Within DFT-r2SCAN, 51R-SiC in R3m is found to have a dimensionless Fröhlich coupling strength for electrons of 0.473, an electron polaron binding energy of 58 meV, a polaron effective mass m*_p (electron) of 0.62 m0 and an average LO phonon energy of 121 meV.
rhombohedral MgAl2Se4 in R-3m was studied in r2SCAN+rVV10 and r2SCAN, where its dimensionless Fröhlich coupling strength for electrons equals 0.571, its electron polaron binding energy equals 23 meV, its polaron effective mass m*_p (electron) equals 0.23 m0 and its average LO phonon energy equals 40 meV.
tetragonal YAgTe2 in P-42_1m was studied in r2SCAN+rVV10 and r2SCAN, where its dimensionless Fröhlich coupling strength for electrons equals 0.729, its electron polaron binding energy equals 16 meV, its polaron effective mass m*_p (electron) equals 0.45 m0, its Fröhlich electron-phonon coupling parameter for holes equals 0.743, its polaronic binding energy of a hole equals 16 meV and its hole polaron effective mass equals 0.48 m0.
trigonal Rb2Al2Sb2O7 in P-3m1 was studied in DFT-r2SCAN, where its dimensionless Fröhlich coupling strength for electrons equals 3.02, its electron polaron binding energy equals 132 meV, its polaron effective mass m*_p (electron) equals 1.4 m0, its Fröhlich electron-phonon coupling parameter for holes equals 8.38 and its average LO phonon energy equals 42 meV.